r2SCAN+D3(BJ)-ATM gives rhombohedral Sc2Cu3Ga (R-3m, #166) a cell volume V (hexagonal axes, Z = 3) of 271.1 Å³.
MACE-MPA-0 (machine-learned potential) gives Ta3NbO10 (Pm) a volume of the conventional unit cell (14 atoms) of 200.3 Å³.
GAM gives rhombohedral Li4HgP2 (R-3m, #166) a unit-cell volume (hexagonal axes) of 411.8 Å³ and a number of atoms in the cell of 21.
vdW-DF2 gives Li4Cl3Br (Cmmm) a unit cell volume of 302.0 Å³ and a number of formula units Z of 2.
LAK predicts that hexagonal VC (vanadium carbide) (P6_3/mmc, #194) has a volume of the unit cell (Z = 2) of 43.15 Å³.
r2SCAN meta-GGA predicts that tetragonal ThNCl (thorium nitride chloride) (P4/nmm, #129) has a volume of the conventional unit cell (6 atoms) of 117.2 Å³.
r2SCAN+rVV10 gives Be4As2O (I-42d) a volume of the unit cell (28 atoms) of 393.4 Å³.
DFT (PBE) gives rhombohedral Ag3Au3GaSb (R3m, #160) a cell volume (hexagonal axes, Z = 3) of 455.2 Å³ and a volume per atom of 18.97 Å³.
HSE06 hybrid DFT predicts that hexagonal BaCuSi (P6_3/mmc, #194) has a volume of the conventional unit cell of 153.5 Å³ and a number of formula units Z of 2.
TM predicts that cubic perovskite BaNpO3 has a unit cell volume of 84.70 Å³, a number of formula units Z of 1 and a volume per atom of 16.94 Å³.
rev-vdW-DF2 predicts that SbTeBr (P3m1) has a volume of the conventional unit cell (Z = 1) of 99.01 Å³ and a volume per atom of 33.00 Å³.
DFT-LDA predicts that rhombohedral Bi3SbS6 (R3m, #160) has a unit cell volume (hexagonal axes) of 719.8 Å³, a number of atoms in the cell of 30 and a volume per atom of 23.99 Å³.
MACE-MPA-0 (machine-learned potential) gives monoclinic Pb2BiNbO6 (C2/m, #12) a unit cell volume (Z = 2) of 311.1 Å³ and a volume per atom of 15.56 Å³.
PET-OMat-S (machine-learned potential) gives tetragonal Ti8Ni3Ag (P4/mmm, #123) a unit cell volume of 184.0 Å³ and a number of formula units Z of 1.
MACE-MPA-0 (machine-learned potential) predicts that monoclinic InAlO2 (Cm, #8) has a unit cell volume (16 atoms) of 289.7 Å³ and a volume per atom of 18.11 Å³.
r2SCAN+rVV10 predicts that rhombohedral Na2ZrI6 (R-3, #148) has a unit cell volume (hexagonal axes, 27 atoms) of 1015 Å³ and a volume per atom of 37.58 Å³.
DFT (PBE) gives monoclinic Hf2Ta3MoC6 (Cm, #8) a unit cell volume (Z = 2) of 275.6 Å³ and a volume per atom of 11.48 Å³.
DFT (PBE) predicts that Ca2BiVO6 (Cmc21) has a volume of the conventional unit cell (40 atoms) of 610.0 Å³.
MACE-MPA-0 (machine-learned potential) predicts that orthorhombic Hg2ZnSe3 (Imm2, #44) has a conventional cell volume of 340.0 Å³ and a number of formula units Z of 2.
r2SCAN meta-GGA predicts that DyRh4In3 (Im-3m) has a conventional cell volume of 274.1 Å³ and a number of atoms in the cell of 16.
DFT (PBEsol) gives rhombohedral GdInS2 (R-3m, #166) a unit-cell volume (hexagonal axes) of 299.9 Å³ and a number of atoms in the cell of 12.
r2SCAN meta-GGA gives URuGa5 (P4/mmm) (remark: not the ground state; doubtful) a conventional cell volume (Z = 1) of 126.7 Å³.
DFT (PBEsol) gives monoclinic Ti2CoAu (P2_1/m, #11) a unit-cell volume (Z = 2) of 117.9 Å³.
r2SCAN meta-GGA predicts that tetragonal AgMnO4 (silver permanganate) (I4_1/a, #88) has a conventional cell volume of 293.8 Å³, a number of atoms in the cell of 24 and a volume per atom of 12.24 Å³.